Calculated properties

BaGa4O7 (P63/m), electrons by r2SCAN with spin–orbit coupling → Seebeck coefficient at 300 K (doping 1e+18 per cm³) -346 μV/K, Seebeck coefficient at 300 K (doping 1e+19 per cm³) -162 μV/K, Seebeck coefficient at 300 K (doping 1e+20 per cm³) -49 μV/K